When Sc2SeS in R3m is calculated with r2SCAN, the volume of the conventional unit cell (hexagonal axes) is 228.1 Å³, the number of atoms in the cell is 12 and the volume per atom is 19.01 Å³.
When Sr4PtBi2 in I-42d is calculated with PBE, the unit cell volume is 987.3 Å³, the number of atoms in the cell is 28 and the volume per atom is 35.26 Å³.